First-principles data

Nowotny–Juza LiZnN | PBEsol+D3 | lowest zone-centre optic mode frequency (negative when imaginary): 368.7 cm⁻¹
Nb2VCu (Ama2) | SevenNet-0 (machine-learned potential) | lowest zone-centre optic mode frequency (negative when imaginary): 105.4 cm⁻¹
In2Ga3As2Sb3 (R3m), +0.5% biaxial strain in the (10-10) plane | PBEsol | lowest zone-centre optic mode frequency (negative when imaginary): 28.22 cm⁻¹
AgSnF6 (P-1), +3% biaxial strain in the (001) plane | PBEsol | lowest zone-centre optic mode frequency (negative when imaginary): 57.20 cm⁻¹
ZnZr2Sn (I4/mmm) | PBEsol | lowest zone-centre optic mode frequency (negative when imaginary): 130.6 cm⁻¹ | ρ_ab (phonon-limited, 300 K): 18.27 μΩ cm | ρ_c (phonon-limited, 300 K): 55.70 μΩ cm | total EPC strength λ: 0.427 | electron mean free path λ (300 K): 6.231 nm
CaPtIn5 (P4/mmm) | PET-OMat-S (machine-learned potential) | lowest zone-centre optic mode frequency (negative when imaginary): 57.63 cm⁻¹
zinc-blende BeS, -1% (110) biaxial strain | HSE06 | lowest zone-centre optic mode frequency (negative when imaginary): 584.8 cm⁻¹
TiTa2W3 (P4/mmm) | EAM (force field) | lowest zone-centre optic mode frequency (negative when imaginary): 82.96 cm⁻¹
ordered Al0.4Sc0.6N (C2/m) | PET-MAD-S 1.6 (machine-learned potential) | lowest zone-centre optic mode frequency (negative when imaginary): 161.3 cm⁻¹
Hf2MnFeIr2Al2 (P-4m2) | r2SCAN+rVV10 (remark: doubtful) | lowest zone-centre optic mode frequency (negative when imaginary): 87.94 cm⁻¹
Cu2InAlS4 (I-42m), -1.5% uniaxial strain along [001] | PBEsol | lowest zone-centre optic mode frequency (negative when imaginary): 69.09 cm⁻¹
TiTaGaC (P-3m1), biaxially strained by +3% in the (0001) plane, cell otherwise fixed | PBEsol | lowest zone-centre optic mode frequency (negative when imaginary): 72.33 cm⁻¹
h-BN, +1% [11-20] uniaxial strain | r2SCAN+rVV10 | lowest zone-centre optic mode frequency (negative when imaginary): 53.07 cm⁻¹ | phonon thermal conductivity κ_ph in the plane normal to c at room temperature: 433.3 W/mK [experiment: unstrained BN (hexagonal, P63/mmc): thermal conductivity = 390 W/(m K) (in the basal plane, 298 K, bulk)]
Au2ZnSiTe4 (I-42m) | PET-OMat-S (machine-learned potential) | lowest zone-centre optic mode frequency (negative when imaginary): 14.52 cm⁻¹
K2TaSCl5 (I4mm) | PBEsol | lowest zone-centre optic mode frequency (negative when imaginary): -42.76 cm⁻¹ | average electronic part of the relative permittivity: 3.500 | isotropically averaged refractive index n(λ → ∞): 1.871 | extraordinary minus ordinary refractive index: 0.071
Ge3Si6C (Cm), +1.5% [001] uniaxial strain | MACE-MPA-0 (machine-learned potential) | lowest zone-centre optic mode frequency (negative when imaginary): 97.54 cm⁻¹
AlB2-type HfB2 (P6/mmm), +1.5% [11-20] uniaxial strain | r2SCAN | lowest zone-centre optic mode frequency (negative when imaginary): 435.5 cm⁻¹
CaPt2AlGa (P4/nmm) | PBEsol | lowest zone-centre optic mode frequency (negative when imaginary): 51.93 cm⁻¹
ZrTaSi (I4/mmm), +1.5% shear strain between [001] and [100] | PET-MAD-S 1.6 (machine-learned potential) | lowest zone-centre optic mode frequency (negative when imaginary): 132.2 cm⁻¹
Sc3In2YN6 (Amm2) | PBEsol | lowest zone-centre optic mode frequency (negative when imaginary): 102.2 cm⁻¹ | mean phonon thermal conductivity κ_ph at a temperature of 300 K: 8.910 W/mK | average κ_L at room temperature (isotopically pure): 8.914 W/mK
YZnAsO (P4/nmm) | PBEsol | lowest zone-centre optic mode frequency (negative when imaginary): 58.48 cm⁻¹ | mean phonon thermal conductivity κ_ph at a temperature of 300 K: 4.941 W/mK | phonon thermal conductivity κ_ph in the plane normal to c at room temperature: 5.974 W/mK | average κ_L at room temperature (isotopically pure): 4.965 W/mK
Sc2ZnGa (Fm-3m) | MACE-MPA-0 (machine-learned potential) | lowest zone-centre optic mode frequency (negative when imaginary): 107.4 cm⁻¹
ordered Cd0.5Hg0.5S0.25Se0.75 (P3m1) | MACE-MPA-0 (machine-learned potential) | lowest zone-centre optic mode frequency (negative when imaginary): 19.64 cm⁻¹
MgCd3Se3Te (P3m1) | r2SCAN | lowest zone-centre optic mode frequency (negative when imaginary): 26.10 cm⁻¹
AuIn (C2/m) | PBEsol | lowest zone-centre optic mode frequency (negative when imaginary): 102.7 cm⁻¹
ordered Mg0.5Zn0.5S0.75Te0.25 (P3m1), at p = 4 GPa | PET-MAD-S 1.6 (machine-learned potential) | lowest zone-centre optic mode frequency (negative when imaginary): 32.60 cm⁻¹
AgC2N3 (Pnma), -2% [001] uniaxial strain | r2SCAN | lowest zone-centre optic mode frequency (negative when imaginary): -34.66 cm⁻¹ | average electronic part of the relative permittivity: 3.443 | isotropically averaged refractive index n(λ → ∞): 1.855
Rb2SeCl6 (Fm-3m) | r2SCAN | lowest zone-centre optic mode frequency (negative when imaginary): 41.79 cm⁻¹ | mean phonon thermal conductivity κ_ph at a temperature of 300 K: 0.576 W/mK | average κ_L at room temperature (isotopically pure): 0.604 W/mK
WSn2 (I4/mcm) | HSE06 | lowest zone-centre optic mode frequency (negative when imaginary): 105.8 cm⁻¹
Zr6InGa2N3 (C2/m), on the lattice of Zr6AlGa2N3 | MACE-MPA-0 (machine-learned potential) | lowest zone-centre optic mode frequency (negative when imaginary): 75.64 cm⁻¹
YBiV2O8 (I-4m2) | r2SCAN+D3(BJ)-ATM | lowest zone-centre optic mode frequency (negative when imaginary): 75.81 cm⁻¹ | average electronic part of the relative permittivity: 4.672 | isotropically averaged refractive index n(λ → ∞): 2.162 | extraordinary minus ordinary refractive index: 0.251
Na2LaScSeS3 (Pm) | MACE-MPA-0 (machine-learned potential) | lowest zone-centre optic mode frequency (negative when imaginary): 75.14 cm⁻¹